Computed values

1. crystalline Zr3AlC4 on amorphous HfO2 with 4.5 O/nm² between them: r2SCAN with HSE06 band edges (remark: a learned potential made the glass; doubtful) hole barrier 4.498 eV
2. sudovikovite (PtSe₂): vdW-DF2 computed band gap 0.00 eV; vs experiment: PtSe2 (1T, P-3m1): band gap 0.62 eV (film, bilayer, scanning tunneling spectroscopy)
3. SrCuInS3 (P21/m), N on S's site, site 2e at 0.56 0.25 0.84, in the growth that favours it most: r2SCAN with HSE06 band edges (remark: further charges may be stable) formation energy with Fermi level at valence band top (charge +1) 4.01 eV, formation energy with Fermi level at valence band top (charge -1) 3.37 eV
4. SnS (Cmc21): HSE06 + SOC undoped carriers of each sign (900 K) 8.5e+15 per cm³